First-principles data

[DFT-r2SCAN] hexagonal Al3 Sr1 [P6₃/mmc]: lightness in the CIE L*a*b* color space = 80, CIELAB a* (+ red, − green) = 4, CIELAB b* (+ yellow, − blue) = -2, metric chroma C*ab = 5
[DFT-r2SCAN] tetragonal Cu4 Hf3 Si6 [I4/mmm]: lightness in the CIE L*a*b* color space = 79, CIELAB a* (+ red, − green) = 0.00, CIELAB b* (+ yellow, − blue) = 5, metric chroma C*ab = 5
[DFT-r2SCAN] monoclinic C4 Nb2 Ta1 Ti1 [P2/m]: lightness in the CIE L*a*b* color space = 67, CIELAB a* (+ red, − green) = 6, CIELAB b* (+ yellow, − blue) = 4, metric chroma C*ab = 7
[DFT-r2SCAN] tetragonal Ag3 Cu1 Mg4 [P4/mmm]: lightness in the CIE L*a*b* color space = 91, CIELAB a* (+ red, − green) = -5, CIELAB b* (+ yellow, − blue) = -3, metric chroma C*ab = 6
[r2SCAN+U] NiBO3 [R-3c]: lightness in the CIE L*a*b* color space = 55, CIELAB a* (+ red, − green) = -1, CIELAB b* (+ yellow, − blue) = 22, metric chroma C*ab = 22
[DFT-r2SCAN] hexagonal Ga3 Ge2 Mg3 Ni1 [P-62m]: lightness in the CIE L*a*b* color space = 84, CIELAB a* (+ red, − green) = 0.00, CIELAB b* (+ yellow, − blue) = 3, metric chroma C*ab = 3
[DFT-r2SCAN] orthorhombic Rh1 Ru5 Y6 [Immm]: lightness in the CIE L*a*b* color space = 72, CIELAB a* (+ red, − green) = 3, CIELAB b* (+ yellow, − blue) = 9, metric chroma C*ab = 10
[DFT-r2SCAN] hexagonal Ga3 Ni2 Ru1 Sc3 [P-62m]: lightness in the CIE L*a*b* color space = 74, CIELAB a* (+ red, − green) = -2, CIELAB b* (+ yellow, − blue) = -5, metric chroma C*ab = 5
[DFT-r2SCAN] monoclinic Ba1 Cu2 Ga2 [C2/c]: lightness in the CIE L*a*b* color space = 78, CIELAB a* (+ red, − green) = -1, CIELAB b* (+ yellow, − blue) = 5, metric chroma C*ab = 5
[DFT-r2SCAN] Mg4In7Bi [C2/m]: lightness in the CIE L*a*b* color space = 93, CIELAB a* (+ red, − green) = 0.00, CIELAB b* (+ yellow, − blue) = -1, metric chroma C*ab = 1
[DFT-r2SCAN] VCrMn2 [P4/mmm]: lightness in the CIE L*a*b* color space = 74, CIELAB a* (+ red, − green) = 0.00, CIELAB b* (+ yellow, − blue) = 5, metric chroma C*ab = 5
[DFT-r2SCAN] trigonal Ga1 La1 Si1 [P3m1]: lightness in the CIE L*a*b* color space = 75, CIELAB a* (+ red, − green) = 3, CIELAB b* (+ yellow, − blue) = 7, metric chroma C*ab = 8
[DFT-r2SCAN] monoclinic Ag1 Mg8 Pd2 [C2/m]: lightness in the CIE L*a*b* color space = 88, CIELAB a* (+ red, − green) = -4, CIELAB b* (+ yellow, − blue) = -1, metric chroma C*ab = 4
[DFT-r2SCAN] Y2PdAu3 [Pmm2]: lightness in the CIE L*a*b* color space = 74, CIELAB a* (+ red, − green) = 4, CIELAB b* (+ yellow, − blue) = 10, metric chroma C*ab = 10
[r2SCAN+rVV10] monoclinic Ni3 Pt1 Te8 [C2/m]: lightness in the CIE L*a*b* color space = 85, CIELAB a* (+ red, − green) = -1, CIELAB b* (+ yellow, − blue) = 7, metric chroma C*ab = 7
[DFT-r2SCAN] La2Ru2In [C2/c]: lightness in the CIE L*a*b* color space = 79, CIELAB a* (+ red, − green) = 0.00, CIELAB b* (+ yellow, − blue) = 0.00, metric chroma C*ab = 0.00